{"compound": "baddeleyite-type hafnium oxide", "system": "Lu–Ca defect pair (Lu_Hf–Ca_Hf)", "method": "PBE0", "complex binding energy ((Ca_Hf-Lu_Hf)³⁻ formed from Ca_Hf²⁻ + Lu_Hf⁻, positive if bound) [eV]": -0.38}